Compound & Space group & Theory & Result \\
\hline
GeCSi$_{10}$ & Cm, no. 8 & GFN1-xTB (tight binding) & volume of the unit cell (Z = 2) 489.2 Å³ \\
Zr$_{25}$Pd$_{3}$Ge$_{12}$ & Ama2, no. 40 & r²SCAN & volume of the unit cell (Z = 4) 3182 Å³; volume per atom 19.89 Å³ \\